Simulation summary

| Formula | Space group | System | Theory | Result |
|---|---|---|---|---|
| orthorhombic MoO2Cl2 (molybdenum dichloride dioxide) | Pmc21 | 2D slab, 1-layer | r²SCAN+rVV10 | cleavage energy E_cl 0.09 J/m^2 |
| fluorite-type LuH2 | Fm-3m | - | r²SCAN | partial DOS of Lu 5d states at E_F per eV and Lu atom 0.51; partial DOS of Lu 4f states at E_F per eV and Lu atom 0.003; partial DOS of H 1s states at E_F per eV and H atom 0.006 |
| CuSe6Br2 | P-1 | - | r²SCAN+rVV10 | distance to the convex hull 9 meV atom⁻¹; cohesive energy (E_coh) 2.72 eV/atom; ρ_calc 4.98 g/cc |
| cubic Ge4Li4Lu3Pt4Y | P-43m | - | PET-OMAD-S (machine-learned potential) | E_f -0.84 eV/atom |